Simulation summary

Tutton salt Tl₂Mn(SO₄)₂·6H₂O by r2SCAN+U+rVV10 => hole mass (along a) 25 m_e
CoNiZnSn (space group F-43m) by DFT (r2SCAN) => mean Bader basin volume (Co) 12.7 Å³, mean Bader basin volume (Ni) 13.0 Å³, mean Bader basin volume (Zn) 11.8 Å³, mean Bader basin volume (Sn) 16.7 Å³